First-principles data

thallium strontium uranium sulfide (Tl2Sr2US6) (space group C2/m, no. 12) by r2SCAN+rVV10 => average Bader volume per Tl atom 31.9 Å³, average Bader volume per Sr atom 19.1 Å³, average Bader volume per U atom 17.4 Å³, average Bader volume per S atom 32.7 Å³